First-principles data

Task: estimate the r²SCAN+rVV10 with HSE06 band edges result for Pnma AlO₂H(100) covered by Fm3̄m NaF(100), fit 2.
Answer: valence band offset Ev(NaF) − Ev(AlO₂H) -1.40 eV and conduction band offset Ec(NaF) − Ec(AlO₂H) -0.411 eV

Q: What does DFT (LDA) give for Ge₃Se₃SnTe [Amm2] (+2% biaxial strain in the (100) plane, other dimensions held)?
A: The optical transition energy (median) is 1.595 eV, the E_strained − E_unstrained is 6.908 meV atom⁻¹ and the average in-plane normal stress (+ tensile, − compressive) is 2.278 GPa.

Task: estimate the r²SCAN with HSE06 band edges result for an Al dopant on a Ti site (AlTi) in O₁₆Sn₇Ti [Immm] (remark: further charges may be stable).
Answer: zero-phonon energy for electron capture at a centre of charge 0 2.45 eV, relaxation energy E_rel (electron capture, initial charge 0) 1.05 eV, average phonon energy ⟨ħω⟩ for electron trapping at a defect of charge 0 60 meV, lower bound on the Huang–Rhys factor S for electron capture in charge state 0 17.4, classical CC-diagram barrier to nonradiative electron trapping by a defect of charge 0 0.46 eV and emission maximum assuming radiative electron capture by a center of charge 0 1.40 eV

Task: estimate the DFT-r2SCAN result for Cu₃PdRh [Cm].
Answer: ħω_p 4.16 eV, rms Fermi velocity ⟨v_F²⟩^(1/2) 3.59 ×10⁵ m/s, λ × ρ0 11.7 ×10⁻¹⁶ Ω m², smallest principal plasma frequency 3.23 eV, highest plasma frequency ωp in any direction 5.08 eV and ρ0λ along the best axis 7.77 ×10⁻¹⁶ Ω m²

Q: What does DFT-HSE06 give for a Sn dopant on a Ga site (SnGa) (next to 2 As and 2 P) in As₂Ga₃P [C222] (4.17% Sn)?
A: The calculated largest eigenvalue gap in the neighborhood of the Fermi level is 1.522 eV and the calculated energy gap between occupied and unoccupied states is 0.000 eV.

Q: What does DFT-r2SCAN give for Ag₂HgS₂Se₂Si [C2]?
A: The refractive index for light polarized at θ = 67° from z and φ = 0° from x is 2.690, the n (E ∥ b) is 2.803 and the refractive index for light polarized at θ = 23° from z and φ = 180° from x is 2.810.

Q: What does r²SCAN+rVV10 and r²SCAN give for Pb4(CO3)Cl6·H2O [P21/m]?
A: The centre of the most intense infrared absorption band is 1452 1/cm, the maximum IR mode intensity is 2233 km/mol, the total integrated IR intensity is 9857 km/mol and the highest LO frequency of the IR-active modes is 3589 1/cm.

Task: estimate the r²SCAN shifted to the HSE06 gap result for F₈RaSc₂ [C2/m].
Answer: absorption threshold for vertical transitions at α = 1 μm⁻¹ 8.15 eV, calculated blueshift of the absorption onset from the bandgap 0.21 eV, absorption threshold for vertical transitions at α = 10 μm⁻¹ 8.85 eV, direct absorption coefficient at 589 nm 0.00 per μm and ideal solar cell efficiency η (thickness L = 0.5 μm, direct absorption) 0.0 %

Task: estimate the r²SCAN+U result for O₄PV [Cc].
Answer: net magnetization 0.33 μ_B/atom

Task: estimate the DFT-r2SCAN result for Mn3Ir2Sb3 [Imm2].
Answer: largest atomic magnetic moment 4.03 μB, saturation magnetic polarisation Js 0.81 T, absolute spin polarisation at the Fermi level 4 % and energetic preference for ferromagnetism over the lowest-lying alternative ordering 10 meV per magnetic atom

Task: estimate the DFT-r2SCAN result for AlIn₃NSb₃ [Amm2] (+3% shear strain between [010] and [001]) (remark: without LO-TO splitting).
Answer: ω_max(Γ) 448 1/cm

Task: estimate the DFT-r2SCAN result for CaRh₂Zn₃ [P6/mmm].
Answer: CIELAB lightness L* 74, a* (CIELAB colour) 1, b* (CIELAB color) 2 and CIELAB chroma C* 2

Task: estimate the DFT-r2SCAN result for YRhInGa4 [P4/mmm].
Answer: worst-axis resistivity scaling figure of merit ρ0 × λ 25.7 ×10⁻¹⁶ Ω m²

Q: What does DFT-r2SCAN give for GdO₆Pa₂ [Immm]?
A: The calculated E_gap with SO coupling is 0.00 eV.

Q: What does r²SCAN + SOC give for p-type carriers in Hf₃O₁₂Sr₄Zr [P1̄]?
A: The thermopower at 300 K for a doping level of 1e+18 cm⁻³ is 795 μV/K, the thermopower at 300 K for a doping level of 1e+19 cm⁻³ is 597 μV/K, the thermopower at 300 K for a doping level of 1e+20 cm⁻³ is 400 μV/K and the thermopower at 300 K for a doping level of 1e+21 cm⁻³ is 209 μV/K.

Task: estimate the DFT-HSE06 result for Fe₅Mn₃ [R32].
Answer: atomic volume 14.6 A^3/atom

Task: estimate the r²SCAN+rVV10 result for Bi₅MnNd₃ [P6₃/mcm] (remark: 4f moments left out).
Answer: logarithmic volume derivative of the magnetic moment 0.44 and bulk modulus of elasticity 59.3 GPa

Q: What does r²SCAN with HSE06 band edges give for a Si interstitial (Siᵢ) in pyrochlore-type O₇Sc₂Si₂ (remark: further charges may be stable)?
A: The transition level (4+/2+) above Ev is 3.74 eV, the transition level (4+/2+) below Ec is 1.93 eV, the transition level (2+/0) above Ev is 4.95 eV and the transition level (2+/0) below Ec is 0.73 eV.

Task: estimate the DFT (LDA) result for NbRh [P4/mmm] (remark: without LO-TO splitting).
Answer: ω_max(Γ) 228 1/cm

Q: What does DFT-r2SCAN give for LuInO3 [P63cm]?
A: The bulk elastic modulus is 166 GPa.

Task: estimate the r²SCAN+rVV10 result for LuRbS₃Zn [Cmcm].
Answer: calculated direct band gap 3.12 eV

Q: What does DFT-r2SCAN give for Ca₂GaIr₂ [C2/c]?
A: The shortest Ir–Ga distance is 2.51 Å and the shortest Ca–Ir distance is 2.97 Å.

Task: estimate the r²SCAN+rVV10 with HSE06 band edges result for a F dopant on a S site (FS) in BaS₄SnZn [Fdd2] (site 16b at 0.13 0.46 0.88, in the growth that favours it most).
Answer: ΔHf (EF = E_VBM + Eg/2) 1.68 eV

Q: What does DD-r²SCANH with spin-orbit coupling give for Ca₃O₆Te [R3̄]?
A: The DD-r²SCANH direct–fundamental gap difference Eg,dir − Eg is 0.32 eV.

Q: What does DFT-r2SCAN give for Li₆O₇Zr₂ [C2/c]?
A: The stiffness matrix element C44 is 63.7 GPa, the stiffness matrix element C55 is 59.8 GPa, the stiffness matrix element C66 is 76.3 GPa, the stiffness matrix element C15 is 1.2 GPa, the stiffness matrix element C25 is -0.4 GPa and the stiffness matrix element C35 is 3.4 GPa.

Q: What does DFT-r2SCAN give for Au₈Bi₃Sn₃ [C2/m]?
A: The avg. Bader vol. (Au) is 23.7 Å3, the avg. Bader vol. (Sn) is 21.9 Å3 and the avg. Bader vol. (Bi) is 26.0 Å3.

Experiment gives Fe2O3 (R-3c) a band gap of 2.1 eV (hematite, n-type).
Q: What does DFT-HSE06 give for α-Fe₂O₃ [R3̄c]?
A: The calculated E_gap is 2.30 eV.

Task: estimate the DFT-PBEsol result for ClILi₂ [I4̄2d].
Answer: total (electronic + ionic) dielectric constant 5.2

Q: What does DFT-r2SCAN give for Ba₂CeO₆Rb₃ [C2/m]?
A: The formation energy per atom is -2.35 eV/atom.

Q: What does SevenNet-0 (machine-learned potential) give for GeIn₂La₆Sn [F222]?
A: The bulk elastic modulus is 34 GPa.

Q: What does r²SCAN+D3(BJ)-ATM give for the (100) facet of Ga₂YZn₂ [I4/mmm] (10.1 Å film)?
A: The calculated E_gap is 0.00 eV.

Task: estimate the r²SCAN+rVV10 with HSE06 band edges result for monolayer MoSSe (S side down) on Ca2N (remark: this method failed a lab check: a barrier's change between two contacts, against spectra).
Answer: Ec − EF at the interface 0.428 eV and EF − Ev at the interface 1.52 eV